Calculated properties

GePPd4 [Pnma] was studied in r2SCAN meta-GGA, where its E_f equals -0.49 eV/atom.

Within PBEsol+DMFT at 600 K with a fixed double counting, AuNi2Pd3 [P4mm] is found to have a smaller of the magnetic-ion shares of the valence and conduction band edge states in DMFT, taken as 0 when no gap exists or a wide band sets it of 0.00 %.